Calculated properties

formula, space group, method, remark, result
rhombohedral Hg1 Te2 Zn1, R-3m, LDA, -, conventional cell volume (hexagonal axes) 296.5 Å³; number of formula units Z 3; volume per atom 24.71 Å³
monoclinic N3 Na3 W1, Cc, PBE, -, conventional cell volume 880.6 Å³; number of formula units Z 8; volume per atom 15.72 Å³
trigonal Al2 Co2 Sn1, P-3m1, r2SCAN, -, volume of the unit cell (5 atoms) 73.46 Å³
cubic K3 Li5 S4, P-43m, LDA, -, unit-cell volume 257.9 Å³; number of formula units Z 1
tetragonal Ga1 Li1 Pb1 Zn2, I-4m2, AM05, -, cell volume (10 atoms) 211.0 Å³; volume per atom 21.10 Å³
triclinic Ca1 O7 Ti2 Zr1, P-1, r2SCAN+rVV10, -, volume of the conventional unit cell (44 atoms) 503.4 Å³; volume per atom 11.44 Å³
tetragonal vanadium digermanide (VGe2), I4/mmm, PBEsol, -, unit-cell volume 85.70 Å³; number of atoms in the cell 6
orthorhombic carborundum (SiC), Imm2, LDA, -, cell volume V 209.2 Å³; number of formula units Z 10
calcite (calcium carbonate), -, optB88-vdW, -, unit cell volume (hexagonal axes) 370.8 Å³; number of formula units Z 6
rhombohedral Ge1 Lu4 O14 Si3, R-3m, MACE-MPA-0 (machine-learned potential), -, volume of the conventional unit cell (hexagonal axes) 671.7 Å³; number of formula units Z 3
monoclinic nickel monosilicide (NiSi), C2/c, r2SCAN, -, unit cell volume 178.3 Å³; number of atoms in the cell 16
orthorhombic Cr1 Lu1 Sn4, Cmmm, PBE, -, unit cell volume 587.5 Å³; number of formula units Z 4; volume per atom 24.48 Å³
monoclinic Ir1 Se4 Sn1, C2/m, rVV10, -, unit cell volume 292.3 Å³; number of atoms in the cell 12
GdNiZn, P-62m, r2SCAN, -, unit-cell volume 160.8 Å³; number of formula units Z 3
orthorhombic Be2 Mg2 O5 Zn1, Imm2, PBEsol, -, unit cell volume (20 atoms) 192.1 Å³
monoclinic Cd6 Se1 Te5, Cm, HSE06, -, unit cell volume (24 atoms) 821.6 Å³
Ga4NP2As, Pm, r2SCAN, -, unit cell volume (Z = 1) 146.3 Å³
monoclinic B4 Mn1 W1, P2_1/m, r2SCAN, -, volume of the conventional unit cell (12 atoms) 105.7 Å³
monoclinic Bi1 Hf1 O5 Y1, P2_1/c, r2SCAN+rVV10, -, cell volume 449.6 Å³; number of formula units Z 4; volume per atom 14.05 Å³
Janus SnSSe, P3m1, LDA, -, unit cell volume 69.14 Å³; number of atoms in the cell 3
tetragonal Cd2 S1 Se1, P-4m2, r2SCAN, -, conventional cell volume (4 atoms) 108.2 Å³
B2 CoFe, -, SevenNet-l3i5 (machine-learned potential), -, unit cell volume 22.96 Å³; number of atoms in the cell 2
VRu3Ir3, P63/m, r2SCAN, -, volume of the unit cell 191.5 Å³; number of atoms in the cell 14
Ca2SrP2O8, R-3m, r2SCAN+rVV10, -, unit cell volume (hexagonal axes) 454.5 Å³; number of atoms in the cell 39
orthorhombic Co1 Cr1 Fe1 O4, Imma, rigid-ion Morse (force field), not the ground state, unit cell volume (28 atoms) 291.8 Å³
rhombohedral Hf4 N5 Sc1, R-3m, r2SCAN, -, "volume of the conventional unit cell (hexagonal axes, Z = 3) 346.2 Å³"
monoclinic Cu4 Ni2 Sb7 Sn1, Pm, MACE-MPA-0 (machine-learned potential), -, conventional cell volume 291.6 Å³; number of formula units Z 1
C15 ZrCo2, -, HSE06, -, unit-cell volume 366.2 Å³; number of formula units Z 8; volume per atom 15.26 Å³
orthorhombic Mg2 Sc2 Se5, C222, r2SCAN+rVV10, -, conventional cell volume (Z = 16) 3213 Å³
enargite-type copper(I) tetrathiophosphate, -, optB88-vdW, -, unit cell volume (16 atoms) 282.9 Å³
NaCl-type strontium monoselenide, -, PET-OMat-S (machine-learned potential), -, unit-cell volume (8 atoms) 250.6 Å³; volume per atom 31.32 Å³
rhombohedral Cd1 Mg1 S1 Se1, R3m, MS-PBEl, -, "unit cell volume (hexagonal axes, 24 atoms) 631.0 Å³"